Computed values

Calculations on CdAg4N2 in R-3m with LDA yield a conventional cell volume (hexagonal axes) of 328.2 Å³, a number of formula units Z of 3 and a volume per atom of 15.63 Å³.
With r²SCAN+D3(BJ), we obtain for InKP2S7 in C2 a conventional cell volume of 540.8 Å³ and a number of formula units Z of 2.
Calculations on Sn4GaV6 in R-3m with PBE yield a conventional cell volume (hexagonal axes) of 589.7 Å³ and a number of atoms in the cell of 33.
Calculations on Al3NPAs in P3m1 with PBE yield a conventional cell volume of 107.9 Å³ and a number of atoms in the cell of 6.
With PBEsol, we obtain for Ga3In2PAs4 in R3m a conventional cell volume (hexagonal axes) of 728.9 Å³ and a number of atoms in the cell of 30.
Calculations on Nb2ScB4 in Immm with r2SCAN yield a conventional cell volume (Z = 2) of 150.4 Å³.
Calculations on PdCu2Sn in P-6m2 with LDA yield a conventional cell volume of 63.72 Å³ and a number of formula units Z of 1.
With r²SCAN+U, we obtain for Cu2OF2 in Fddd a conventional cell volume of 580.8 Å³, a number of formula units Z of 8 and a volume per atom of 14.52 Å³.
Calculations on C13H13CuKN2O3S in P-1 with r²SCAN+rVV10 yield a conventional cell volume of 695.6 Å³ and a number of formula units Z of 2.
With PBEsol, we obtain for Ti2TaHfN4 in I-4m2 a conventional cell volume of 162.7 Å³ and a number of atoms in the cell of 16.
With PBEsol, we obtain for AlGaO3 in R-3c a conventional cell volume (hexagonal axes) of 276.8 Å³ and a number of formula units Z of 6.
With WC, we obtain for HfGeO4 (hafnium germanate) in Cmmm a conventional cell volume of 133.3 Å³, a number of atoms in the cell of 12 and a volume per atom of 11.11 Å³.
With MACE-MPA-0 (machine-learned potential), we obtain for ordered Sr2Sb0.5As0.5 in Cmcm a conventional cell volume (24 atoms) of 855.8 Å³.
Calculations on ZnTe in P6422 with PBE0 yield a conventional cell volume of 155.8 Å³ and a number of formula units Z of 3.
Calculations on B6P (boron subphosphide) in R-3m with PBEsol yield a conventional cell volume (hexagonal axes, Z = 6) of 364.2 Å³ and a volume per atom of 8.671 Å³.
Calculations on InVNbC in P-3m1 with r2SCAN yield a conventional cell volume (8 atoms) of 117.2 Å³ and a volume per atom of 14.65 Å³.